First-principles data

Within r2SCAN with HSE06 band edges, a film of Ga on a-Al₂O₃ (remark: a learned potential made the glass; doubtful) is found to have a hole barrier of 4.385 eV.
a-Mg₂Nb₂O₇/GaN was studied in r2SCAN with hybrid band edges (remark: a learned potential made the glass), where its hole barrier equals 1.49 eV.
Within r2SCAN with HSE06 band edges, In₂AsP(001) with a TiN overlayer (remark: this method failed a lab check: a barrier's change between two contacts on one III–V crystal; this method failed a lab check: a barrier's change between two nitrides or other such compounds on Si or Ge) is found to have a hole barrier of 0.76 eV.
monolayer BiOBr on TiS2 was studied in r2SCAN+rVV10 with HSE06 band edges (remark: this method failed a lab check: a barrier's change between two contacts, against spectra), where its hole barrier equals 2.06 eV.